Calculated properties

Q: What does r2SCAN+rVV10 give for a-HfO2-SiO2-Lu2O3-Al2O3 (26.6 mol% SiO2, 9.2 mol% Lu2O3 and 6.4 mol% Al2O3, balance HfO2) (remark: a learned potential made the glass; this method failed its lab check; its conductivities tend to be low)?
A: The κ at 300 K in the Allen-Feldman model is 0.651 W m-1 K-1 and the α(300 K) is 0.286 mm²/s.

Task: estimate the r2SCAN+rVV10 result for a-Sn0.53In0.35Zn0.12O1.705 (remark: a learned potential made the glass; this method failed its lab check; its conductivities tend to be low).
Answer: κ at 300 K in the Allen-Feldman model 0.815 W m-1 K-1 and α(300 K) 0.324 mm²/s

Task: estimate the r2SCAN+rVV10 result for a-SnO2-MgO-SiO2 (25 mol% MgO and 9 mol% SiO2, balance SnO2) (remark: a learned potential made the glass; this method failed its lab check; its conductivities tend to be low).
Answer: κ at 300 K in the Allen-Feldman model 0.807 W m-1 K-1 and α(300 K) 0.330 mm²/s

Task: estimate the r2SCAN+rVV10 result for amorphous B37H30N25C8 at 2.038 g/cm³ (remark: a learned potential made the glass; this method failed its lab check; its conductivities tend to be low).
Answer: κ at 300 K in the Allen-Feldman model 1.18 W m-1 K-1 and α(300 K) 0.556 mm²/s

Task: estimate the r2SCAN+rVV10 result for a-As41Te27Ge24Se8 (remark: a learned potential made the glass; this method failed its lab check; its conductivities tend to be low).
Answer: κ at 300 K in the Allen-Feldman model 0.149 W m-1 K-1 and α(300 K) 0.111 mm²/s

Task: estimate the r2SCAN+rVV10 result for a-SnO2-In2O3-ZnO-WO3 (19.9 mol% ZnO, 17 mol% In2O3 and 11.7 mol% WO3, balance SnO2) (remark: a learned potential made the glass; this method failed its lab check; its conductivities tend to be low).
Answer: κ at 300 K in the Allen-Feldman model 0.743 W m-1 K-1 and α(300 K) 0.303 mm²/s

Task: estimate the r2SCAN+rVV10 result for a-Al2O3-SiO2-P2O5-Li2O (36.4 mol% Al2O3, 11.6 mol% P2O5 and 7 mol% Li2O, balance SiO2) (remark: a learned potential made the glass; this method failed its lab check; its conductivities tend to be low).
Answer: κ at 300 K in the Allen-Feldman model 0.959 W m-1 K-1 and α(300 K) 0.470 mm²/s

Task: estimate the r2SCAN+rVV10 result for amorphous Ge47S30Te23 (remark: a learned potential made the glass; this method failed its lab check; its conductivities tend to be low).
Answer: κ at 300 K in the Allen-Feldman model 0.189 W m-1 K-1 and α(300 K) 0.132 mm²/s

Task: estimate the r2SCAN+rVV10 result for a-Se55As39S6 (remark: a learned potential made the glass; this method failed its lab check; its conductivities tend to be low).
Answer: κ at 300 K in the Allen-Feldman model 0.155 W m-1 K-1 and α(300 K) 0.114 mm²/s

Q: What does r2SCAN+rVV10 give for a-Ta2O5-TiO2 (45 mol% TiO2, balance Ta2O5) (remark: a learned potential made the glass; this method failed its lab check; its conductivities tend to be low)?
A: The κ at 300 K in the Allen-Feldman model is 0.730 W m-1 K-1 and the α(300 K) is 0.318 mm²/s.

Task: estimate the r2SCAN+rVV10 result for a-Ga2O3-ZnO-WO3 (29.9 mol% Ga2O3 and 22.1 mol% WO3, balance ZnO) (remark: a learned potential made the glass; this method failed its lab check; its conductivities tend to be low).
Answer: κ at 300 K in the Allen-Feldman model 0.675 W m-1 K-1 and α(300 K) 0.278 mm²/s

Task: estimate the r2SCAN+rVV10 result for amorphous C85Si15 at 2.106 g/cm³ (remark: a learned potential made the glass; this method failed its lab check; its conductivities tend to be low).
Answer: κ at 300 K in the Allen-Feldman model 1.21 W m-1 K-1 and α(300 K) 0.734 mm²/s